When RhAl6Si2 [P-62m] is calculated with r²SCAN, the convex hull distance ΔE_hull is 70 meV per atom, the cohesive energy is 4.28 eV atom⁻¹, the N(EF) is 0.17 per eV per atom, the Sommerfeld parameter γ from the bare DOS at EF is 3.60 mJ/(mol K²) and the crystal density is 3.75 g cm⁻³. We ran r²SCAN on Hf4AsP3 [R-3m] and found that its convex hull distance ΔE_hull is 95 meV per atom, its cohesive energy is 6.11 eV atom⁻¹, its N(EF) is 0.39 per eV per atom, its Sommerfeld parameter γ from the bare DOS at EF is 7.36 mJ/(mol K²), its crystal density is 10.01 g cm⁻³ and its ΔHf (incl. SOC) is -1.295 eV atom⁻¹.